1. Zr2Ir2SnAl [No. 187]: PET-OMAD-S (machine-learned potential) unit-cell volume (Z = 1) 104.6 Å³